According to r2SCAN+rVV10, amorphous Se0.73As0.17Ge0.1 (remark: a learned potential made the glass) has a vibrational specific heat (harmonic, T = 500 K) of 0.315 J g⁻¹ K⁻¹ and a vibrational specific heat (harmonic, T = 600 K) of 0.317 J g⁻¹ K⁻¹.

At the hybrid DFT (HSE06) level, Bi3O2S2Cl (space group I4mm) shows a computed E_g^dir of 1.25 eV.